- Cu2CoNi (P2/m): WC (remark: another spin order may be lower) total magnetic moment 2.01 μB/formula unit
- BaHg6In14Se14 (P-6): r2SCAN+rVV10 total magnetic moment 0.00 μB/formula unit
- NaCaSnON (P63mc): r2SCAN+rVV10 total magnetic moment 0.00 μB/formula unit
- Ta2Cu (I4/mmm): r²SCAN total magnetic moment 0.00 μB/formula unit
- V2Ru3Ge2 (R3m): r²SCAN total magnetic moment 0.00 μB/formula unit
- CuBeO2 (P42/mmc): r2SCANh total magnetic moment 0.00 μB/formula unit
- Na2Ti2As2O (I4/mmm): r²SCAN (remark: in its own antiferromagnetic order) total magnetic moment 0.00 μB/formula unit
- RaSrTh2O6 (P21/m): r²SCAN total magnetic moment 0.00 μB/formula unit
- Sc2GeO2 (I4/mmm): r²SCAN total magnetic moment 0.00 μB/formula unit
- Tl3Ce3VSe8 (R-3m): r2SCAN+rVV10 total magnetic moment 4.00 μB/formula unit
- Am2TaVO6 (P21/c): r2SCAN+U total magnetic moment 10.0 μB/formula unit
- Sn3GeS8 (R-3m): r2SCAN+rVV10 total magnetic moment 0.00 μB/formula unit